Computed values

G0W0 from r²SCAN gives NiAs-type MgSe in #194 (start: r²SCAN) a least direct gap by G0W0 from r2SCAN of 4.19 eV and an excess of the least direct gap over the band gap by G0W0 from r2SCAN of 0.04 eV. Experiment gives MgSe (zinc blende, F-43m) a band gap of 4.05 eV (300 K).
G0W0 from r²SCAN gives ordered CdSnAs1.5P0.5 in #5 (start: r²SCAN) a least direct gap by G0W0 from r2SCAN of 0.39 eV and an excess of the least direct gap over the band gap by G0W0 from r2SCAN of 0.00 eV.
G0W0 from r²SCAN gives BaZrTe3 in #62 (start: r²SCAN) a least direct gap by G0W0 from r2SCAN of 0.17 eV and an excess of the least direct gap over the band gap by G0W0 from r2SCAN of 0.00 eV.
G0W0 from r²SCAN predicts that monoclinic BaBiO3 in C2/m has a least direct gap by G0W0 from r2SCAN of 1.84 eV and an excess of the least direct gap over the band gap by G0W0 from r2SCAN of 1.04 eV.
G0W0 from r²SCAN gives Rb2CuTaS4 in #70 (start: r²SCAN) a least direct gap by G0W0 from r2SCAN of 3.94 eV and an excess of the least direct gap over the band gap by G0W0 from r2SCAN of 0.17 eV.